First-principles data

PET-OMAD, anharmonic (SCPH), at 300 K, on a structure that the potential relaxed and DFT didn't run on Ag2HgGeSe3S (Cm), temperature: 300 finished: SCPH atomic volume at 300 K using a machine learning interatomic potential = 25.02 Å^3/atom, vibrational entropy at 300 K by SCPH in a learned potential = 345.6 J/(mol K)
PET-OMAD, anharmonic (SCPH), at 300 K, on a structure that the potential relaxed and DFT didn't run on Sc3PS2 (Immm, #71), temperature: 300 finished: SCPH atomic volume at 300 K using a machine learning interatomic potential = 17.62 Å^3/atom, vibrational entropy at 300 K by SCPH in a learned potential = 145.2 J/(mol K)
PET-MAD, anharmonic (SCPH), at 300 K, on a structure that the potential relaxed and DFT didn't run on Pd12P2H5 (P4mm, #99), temperature: 300 finished: SCPH atomic volume at 300 K using a machine learning interatomic potential = 11.98 Å^3/atom, vibrational entropy at 300 K by SCPH in a learned potential = 545 J/(mol K)
PET-OMat, anharmonic (SCPH), at 300 K, on a structure that the potential relaxed and DFT didn't run on Rh3SbTe (Cmcm), temperature: 300 finished: SCPH atomic volume at 300 K using a machine learning interatomic potential = 18.27 Å^3/atom, vibrational entropy at 300 K by SCPH in a learned potential = 189.0 J/(mol K)
PET-OMat, anharmonic (SCPH), at 300 K, on a structure that the potential relaxed and DFT didn't run on In2Ti2O7 (C2/m, #12), temperature: 300 finished: SCPH atomic volume at 300 K using a machine learning interatomic potential = 14.28 Å^3/atom, vibrational entropy at 300 K by SCPH in a learned potential = 224 J/(mol K)
PET-OMAD, anharmonic (SCPH), at 300 K, on a structure that the potential relaxed and DFT didn't run on Mg4In2N (I41/amd, #141), temperature: 300 finished: SCPH atomic volume at 300 K using a machine learning interatomic potential = 18.40 Å^3/atom, vibrational entropy at 300 K by SCPH in a learned potential = 213.5 J/(mol K)
PET-OMAD, anharmonic (SCPH), at 300 K, on a structure that the potential relaxed and DFT didn't run on Li2AgAl2 (R-3m, #166), temperature: 300 finished: SCPH atomic volume at 300 K using a machine learning interatomic potential = 15.42 Å^3/atom, vibrational entropy at 300 K by SCPH in a learned potential = 129.5 J/(mol K)
PET-MAD, anharmonic (SCPH), at 300 K, on a structure that the potential relaxed and DFT didn't run on BaCuTeF (P4/nmm, #129), temperature: 300 finished: SCPH atomic volume at 300 K using a machine learning interatomic potential = 23.34 Å^3/atom, vibrational entropy at 300 K by SCPH in a learned potential = 165.6 J/(mol K)